{"compound": "Ca3 In1 Mg2 Pt3", "space_group": "Amm2, no. 38", "method": "DFT (r2SCAN)", "reflectivity (450 nm) [%]": 45, "reflectivity (550 nm) [%]": 65, "reflectivity (633 nm) [%]": 63, "reflectivity (650 nm) [%]": 62}
{"compound": "Se4 Ti2 Zn1", "space_group": "Fd-3m, no. 227", "method": "DFT (r2SCAN)", "reflectivity (450 nm) [%]": 33, "reflectivity (550 nm) [%]": 32, "reflectivity (633 nm) [%]": 29, "reflectivity (650 nm) [%]": 28}